Calculated properties

formula & symmetry & system & theory & share of the heat-carrying phonons' scattering that is by four-phonon collisions at 300 K by the Boltzmann equation in r2SCAN, with one element's mass changed [%] & free path beyond which half of the heat is carried at 300 K by the Boltzmann equation in r2SCAN, with one element's mass changed [nm] & lattice thermal conductivity along a at 300 K by the Boltzmann equation in r2SCAN, with one element's mass changed [W/(m K)] & lattice thermal conductivity along b at 300 K by the Boltzmann equation in r2SCAN, with one element's mass changed [W/(m K)] & lattice thermal conductivity along c at 300 K by the Boltzmann equation in r2SCAN, with one element's mass changed [W/(m K)] \\
\hline
In2AlN3 & Cmc2_1 & temperature: 300, mass of: In, mass: 60.0 & Boltzmann equation in r2SCAN+rVV10, with In's mass set to 60 & 3.5 & 378.6 & 57.44 & 65.10 & 65.87 \\